Calculated properties

DFT-HSE06 predicts that tetragonal ordered In₀.₅Al₀.₅N in I4̄2d has a net moment of 0.00 μB/atom. DFT-PBEsol predicts that cubic MgPdSn in F4̄3m has a net moment of 0.00 μB/atom.